According to r2SCAN meta-GGA, BaSi4O9 [#188] (remark: signs depend on the cell's orientation) has an optical-phonon contribution to the Pockels tensor element r22 of -0.93 pm/V.
According to r²SCAN+U, CuBaP2O7 [#2] has a theoretical Eg of 2.56 eV.
At the DFT (PBEsol) level, the neutral calcium self-interstitial (Ca_i) in SnPd2Ca [#194] (32-site supercell) shows a mean density of states in a window of roughly ±0.4 eV centred on EF of 0.460 states/eV per atom.
At the r2SCAN meta-GGA level, a neutral zinc-on-mercury antisite defect (Zn_Hg) (site 1 of 2) in ZnHgSe2 [#1] (supercell size: 32 atoms, reference: pure elements) shows a formation energy E_f of -1.13 eV.